DFT results

TaTe4 (P4/ncc) | r2SCAN+rVV10, harmonic | edge wavenumber ratio ν_high/ν_low for the first gap in the r2SCAN lattice vibration spectrum (1 in the absence of a gap) 1 | r2SCAN zero-point vibrational energy 21.5 meV atom⁻¹ | r²SCAN-calculated S_vib at 298 K 210.0 J/(mol K)
TiTa2W2B4C3 (P-6m2) | r2SCAN, harmonic | edge wavenumber ratio ν_high/ν_low for the first gap in the r2SCAN lattice vibration spectrum (1 in the absence of a gap) 1.32 | r2SCAN zero-point vibrational energy 88.4 meV atom⁻¹ | r²SCAN-calculated S_vib at 298 K 169 J/(mol K)
CaTeO₃ (P2₁) | r2SCAN, harmonic | edge wavenumber ratio ν_high/ν_low for the first gap in the r2SCAN lattice vibration spectrum (1 in the absence of a gap) 1.5 | r2SCAN zero-point vibrational energy 59.5 meV atom⁻¹ | r²SCAN-calculated S_vib at 298 K 122.5 J/(mol K)
Sc₂LiO₃ (Cmcm) | r2SCAN, harmonic | edge wavenumber ratio ν_high/ν_low for the first gap in the r2SCAN lattice vibration spectrum (1 in the absence of a gap) 1 | r2SCAN zero-point vibrational energy 65.1 meV atom⁻¹ | r²SCAN-calculated S_vib at 298 K 98.4 J/(mol K)
VSbO₅ (Cc) | r2SCAN, harmonic | edge wavenumber ratio ν_high/ν_low for the first gap in the r2SCAN lattice vibration spectrum (1 in the absence of a gap) 1.03 | r2SCAN zero-point vibrational energy 73.4 meV atom⁻¹ | r²SCAN-calculated S_vib at 298 K 144.9 J/(mol K)
In₂Cs₈O₇ (P2₁/c) | r2SCAN, harmonic | edge wavenumber ratio ν_high/ν_low for the first gap in the r2SCAN lattice vibration spectrum (1 in the absence of a gap) 1.12 | r2SCAN zero-point vibrational energy 30.7 meV atom⁻¹ | r²SCAN-calculated S_vib at 298 K 694 J/(mol K)
Mg₃Ba₂F₁₀ (C2/m) | r2SCAN, harmonic | edge wavenumber ratio ν_high/ν_low for the first gap in the r2SCAN lattice vibration spectrum (1 in the absence of a gap) 1 | r2SCAN zero-point vibrational energy 50.3 meV atom⁻¹ | r²SCAN-calculated S_vib at 298 K 366 J/(mol K)
VS3 (P21/m) | harmonic phonons (r2SCAN+rVV10, with PBEsol+U's Born charges) | edge wavenumber ratio ν_high/ν_low for the first gap in the r2SCAN lattice vibration spectrum (1 in the absence of a gap) 1.45 | r2SCAN zero-point vibrational energy 49.4 meV atom⁻¹ | r²SCAN-calculated S_vib at 298 K 96.4 J/(mol K) | harmonic heat capacity at 298 K by r2SCAN 85.6 J/(mol K)
InNbRu₂ (Fm3̄m) | r2SCAN+rVV10, harmonic | edge wavenumber ratio ν_high/ν_low for the first gap in the r2SCAN lattice vibration spectrum (1 in the absence of a gap) 1 | r2SCAN zero-point vibrational energy 33.3 meV atom⁻¹ | r²SCAN-calculated S_vib at 298 K 122.0 J/(mol K)
Bi₃Sr (Pm3̄m) | r2SCAN+rVV10, harmonic | edge wavenumber ratio ν_high/ν_low for the first gap in the r2SCAN lattice vibration spectrum (1 in the absence of a gap) 1.13 | r2SCAN zero-point vibrational energy 11.8 meV atom⁻¹ | r²SCAN-calculated S_vib at 298 K 230.4 J/(mol K)
TaMoTe4 (Pmn21) | r2SCAN+rVV10, harmonic | edge wavenumber ratio ν_high/ν_low for the first gap in the r2SCAN lattice vibration spectrum (1 in the absence of a gap) 1.03 | r2SCAN zero-point vibrational energy 25.5 meV atom⁻¹ | r²SCAN-calculated S_vib at 298 K 228.6 J/(mol K)
Hf3Ni3As4 (I-43d) | r2SCAN+rVV10, harmonic | edge wavenumber ratio ν_high/ν_low for the first gap in the r2SCAN lattice vibration spectrum (1 in the absence of a gap) 1.07 | r2SCAN zero-point vibrational energy 32.8 meV atom⁻¹ | r²SCAN-calculated S_vib at 298 K 322 J/(mol K)
V₃Te (Pm3̄n) | r2SCAN+rVV10, harmonic | edge wavenumber ratio ν_high/ν_low for the first gap in the r2SCAN lattice vibration spectrum (1 in the absence of a gap) 1.1 | r2SCAN zero-point vibrational energy 41.6 meV atom⁻¹ | r²SCAN-calculated S_vib at 298 K 102.8 J/(mol K)
Sc3InO (Pm-3m) | r2SCAN, harmonic | edge wavenumber ratio ν_high/ν_low for the first gap in the r2SCAN lattice vibration spectrum (1 in the absence of a gap) 1.23 | r2SCAN zero-point vibrational energy 41.7 meV atom⁻¹ | r²SCAN-calculated S_vib at 298 K 136.0 J/(mol K)
Y₆O₆C₂N₄Te (P3̄m1) | r2SCAN, harmonic | edge wavenumber ratio ν_high/ν_low for the first gap in the r2SCAN lattice vibration spectrum (1 in the absence of a gap) 1.12 | r2SCAN zero-point vibrational energy 75.1 meV atom⁻¹ | r²SCAN-calculated S_vib at 298 K 386 J/(mol K)
GaPt (Pnma) | r2SCAN, harmonic | edge wavenumber ratio ν_high/ν_low for the first gap in the r2SCAN lattice vibration spectrum (1 in the absence of a gap) 1 | r2SCAN zero-point vibrational energy 25.3 meV atom⁻¹ | r²SCAN-calculated S_vib at 298 K 77.6 J/(mol K)